First-principles data

[r2SCAN] trigonal Lu2RuO6 in P321: cell volume V = 343.2 Å³, number of atoms in the cell = 27
[PBEsol] tetragonal YScSe in P4/nmm: cell volume V (Z = 2) = 126.4 Å³, volume per atom = 21.07 Å³
[PBEsol] orthorhombic Cr5B6 in Cmmm: cell volume V = 174.0 Å³, number of atoms in the cell = 22, volume per atom = 7.910 Å³
[r2SCAN] triclinic Fe2Co5 in P-1: cell volume V (7 atoms) = 78.40 Å³
[r2SCAN] tetragonal Nb4VZnSb2 in I4/mcm: cell volume V = 564.8 Å³, number of formula units Z = 4
[r²SCAN+U] monoclinic Cu7ZnO6 in C2/m: cell volume V = 338.2 Å³, number of formula units Z = 2
[LDA] CdI2-type hafnium disulphide: cell volume V (Z = 1) = 61.76 Å³
[r2SCAN] cubic Y4PdIn12 in Im-3m: cell volume V = 819.1 Å³, number of formula units Z = 2
[PBE] Ta2MoO8 in Cmmm: cell volume V = 309.7 Å³, number of atoms in the cell = 22, volume per atom = 14.08 Å³
[LDA] NaSmP2S6 in P21/c: cell volume V = 818.4 Å³, number of atoms in the cell = 40
[PBEsol] orthorhombic PtPdSi2 in Pmc21: cell volume V (8 atoms) = 117.8 Å³
[PBE] orthorhombic TaTiN2 in Imm2: cell volume V = 166.3 Å³, number of formula units Z = 4, volume per atom = 10.39 Å³
[r2SCAN] tetragonal CoRh2Zn in P4/mmm: cell volume V = 105.4 Å³, number of formula units Z = 2
[r2SCAN] monoclinic Nb2Ag in C2/m: cell volume V = 105.8 Å³, number of atoms in the cell = 6
[LDA] cubic Tl2LiGaF6 in Fm-3m: cell volume V (Z = 4) = 512.8 Å³
[r2SCAN] tetragonal HoZnSn2 in P4/nmm: cell volume V = 182.7 Å³, number of formula units Z = 2
[PET-OMat-S (machine-learned potential)] trigonal W4IrRhAl6 in P-3m1: cell volume V (12 atoms) = 175.9 Å³, volume per atom = 14.66 Å³
[PBEsol] cubic Tl2SnBr6 in Fm-3m: cell volume V (Z = 4) = 1110 Å³
[BEEF-vdW] monoclinic V4Rh in C2/m: cell volume V = 135.2 Å³, number of atoms in the cell = 10
[PBEsol] ZrSiO4 in P63mc: cell volume V = 280.1 Å³, number of formula units Z = 2
[r2SCAN] hexagonal BaIr2In9 in P6/mmm: cell volume V (Z = 1) = 298.3 Å³
[r2SCAN] rhombohedral Mg3Zr2 in R-3m: cell volume V (hexagonal axes) = 349.8 Å³, number of formula units Z = 3
[r²SCAN+rVV10] orthorhombic TiSbSe3 in Pnma: cell volume V (Z = 4) = 489.6 Å³
[PBEsol] Fe2NiPd in C2/m: cell volume V (Z = 2) = 96.45 Å³